First-principles data

r²SCAN+U predicts that KFe(HPO3)2 (space group P63mc) has a stiffness coefficient c11 of 179 GPa, a stiffness coefficient c12 of 61.2 GPa, a stiffness coefficient c13 of 22.8 GPa, a stiffness coefficient c33 of 47.0 GPa and a stiffness coefficient c44 of 14.7 GPa.
DFT (r2SCAN) predicts that Rh₄Ge₃Si (space group No. 6) has a stiffness coefficient c46 of 1.7 GPa.
DFT (r2SCAN) predicts that Rb₂Be₂Si₂O₇ (space group No. 34) has a stiffness coefficient c44 of 7.6 GPa, a stiffness coefficient c55 of 63.8 GPa and a stiffness coefficient c66 of 8.3 GPa.
DFT (r2SCAN) predicts that BaRh3As2 (space group C2/m) has a stiffness coefficient c46 of 10.4 GPa.
DFT (r2SCAN) predicts that WO₂(TeO₃) (space group No. 9) has a stiffness coefficient c46 of -11.2 GPa.
DFT (r2SCAN) gives NiAuAs₄ (space group No. 14) a stiffness coefficient c44 of 46.7 GPa, a stiffness coefficient c55 of 46.5 GPa, a stiffness coefficient c66 of 47.0 GPa, a stiffness coefficient c15 of -0.9 GPa, a stiffness coefficient c25 of 0.1 GPa and a stiffness coefficient c35 of 5.6 GPa.
r²SCAN+rVV10 predicts that KCeSiS₄ (space group No. 4) has a stiffness coefficient c46 of -0.8 GPa.
DFT (r2SCAN) predicts that Y₂Rh₂Si₃ (space group No. 63) has a stiffness coefficient c11 of 194 GPa, a stiffness coefficient c12 of 96.4 GPa, a stiffness coefficient c13 of 96.4 GPa, a stiffness coefficient c22 of 270 GPa, a stiffness coefficient c23 of 76.8 GPa and a stiffness coefficient c33 of 240 GPa.
DFT (r2SCAN) gives Ti₂CoGe₂ (space group No. 12) a stiffness coefficient c46 of -1.0 GPa.
r²SCAN+rVV10 predicts that Ca₂HfZrSb₄ (space group No. 10) has a stiffness coefficient c11 of 107 GPa, a stiffness coefficient c12 of 30.9 GPa, a stiffness coefficient c13 of 45.7 GPa, a stiffness coefficient c22 of 107 GPa, a stiffness coefficient c23 of 46.3 GPa and a stiffness coefficient c33 of 93.4 GPa.
DFT (r2SCAN) predicts that ScPtZn₁₁ (space group No. 12) has a stiffness coefficient c46 of 2.1 GPa.
DFT (r2SCAN) gives Ti₄MoC₄ (space group No. 87) a stiffness coefficient c11 of 478 GPa, a stiffness coefficient c12 of 93.9 GPa, a stiffness coefficient c13 of 126 GPa, a stiffness coefficient c33 of 420 GPa, a stiffness coefficient c44 of 128 GPa and a stiffness coefficient c66 of 182 GPa.
DFT (r2SCAN) predicts that Pd₇In₃ (space group No. 12) has a stiffness coefficient c44 of 66.7 GPa, a stiffness coefficient c55 of 38.5 GPa, a stiffness coefficient c66 of 63.0 GPa, a stiffness coefficient c15 of 16.0 GPa, a stiffness coefficient c25 of 9.3 GPa and a stiffness coefficient c35 of -17.9 GPa.
DFT (r2SCAN) predicts that Cu2InAlSe2S2 (space group C2) has a stiffness coefficient c44 of 39.0 GPa, a stiffness coefficient c55 of 17.9 GPa, a stiffness coefficient c66 of 40.4 GPa, a stiffness coefficient c15 of 1.2 GPa, a stiffness coefficient c25 of 0.0 GPa and a stiffness coefficient c35 of -0.2 GPa.
DFT (r2SCAN) predicts that SrPtO₃ (space group No. 186) has a stiffness coefficient c11 of 108 GPa, a stiffness coefficient c12 of 32.2 GPa, a stiffness coefficient c13 of 29.2 GPa, a stiffness coefficient c33 of 274 GPa and a stiffness coefficient c44 of -0.5 GPa.
DFT (r2SCAN) gives Y₂Ru₂Sn₂C (space group No. 12) a stiffness coefficient c46 of 2.3 GPa.